DFT results

We ran DFT (r2SCAN) on Fe4Rh3 (No. 139) and found that its elastic constant (C11) is 288 GPa, its elastic constant (C12) is 140 GPa, its elastic constant (C13) is 179 GPa, its elastic constant (C33) is 266 GPa, its elastic constant (C44) is 130 GPa and its elastic constant (C66) is 119 GPa.